{"compound": "magnesium antimonide (Mg3Sb2)", "space_group": "P-3m1", "method": "PET-OMat (a learned potential that was trained on PBE), at its own relaxed structure and not DFT's", "unit cell volume (5 atoms) [Å³]": 132.7}
{"compound": "SrGa4Sn4", "space_group": "P42/nmc", "method": "r2SCAN", "unit cell volume [Å³]": 447.3, "number of formula units Z": 2, "volume per atom [Å³]": 24.85}
{"compound": "Tl5Sn3", "space_group": "Cmcm", "method": "r2SCAN", "unit cell volume [Å³]": 1039, "number of formula units Z": 4}
{"compound": "WRu4", "space_group": "I4/m", "method": "SevenNet-l3i5 (machine-learned potential)", "unit cell volume (Z = 2) [Å³]": 144.0, "volume per atom [Å³]": 14.40}
{"compound": "ZrTiSi", "space_group": "I4/mmm", "method": "PBEsol", "unit cell volume [Å³]": 204.7, "number of atoms in the cell": 12, "volume per atom [Å³]": 17.06}
{"compound": "lithium gallate (LiGaO2)", "space_group": "P4mm", "method": "PBE+D3(BJ)", "remark": "doubtful", "unit cell volume (Z = 1) [Å³]": 51.37}
{"compound": "Mg3La", "space_group": "P63/mmc", "method": "HSE06", "unit cell volume [Å³]": 221.3, "number of formula units Z": 2}
{"compound": "Be2SnGeSb4", "space_group": "I-4", "method": "PBEsol", "unit cell volume [Å³]": 421.6, "number of formula units Z": 2, "volume per atom [Å³]": 26.35}
{"compound": "TaWSi4", "space_group": "P4/mmm", "method": "RPBE", "unit cell volume (6 atoms) [Å³]": 86.46, "volume per atom [Å³]": 14.41}
{"compound": "V4N2PAs", "space_group": "P-6m2", "method": "PBEsol", "unit cell volume [Å³]": 88.13, "number of atoms in the cell": 8, "volume per atom [Å³]": 11.02}
{"compound": "In2PBr", "space_group": "R3m", "method": "PBE+D3(BJ)", "unit cell volume (hexagonal axes, Z = 3) [Å³]": 386.0, "volume per atom [Å³]": 32.17}
{"compound": "HfIrAuZn", "space_group": "I-4m2", "method": "r2SCAN", "unit cell volume [Å³]": 129.1, "number of atoms in the cell": 8}
{"compound": "Nd2NiPtO6", "space_group": "P21/c", "method": "PBE+U", "unit cell volume (20 atoms) [Å³]": 249.0}
{"compound": "Zn3Cd5S4Se2Te2", "space_group": "Cm", "method": "r2SCAN", "unit cell volume [Å³]": 837.2, "number of formula units Z": 2, "volume per atom [Å³]": 26.16}
{"compound": "ZrMoN2", "space_group": "P-6m2", "method": "LDA", "unit cell volume (4 atoms) [Å³]": 42.19}
{"compound": "SrLaAg2As2", "space_group": "P-3m1", "method": "vdW-DF3-opt2", "unit cell volume (Z = 1) [Å³]": 145.1}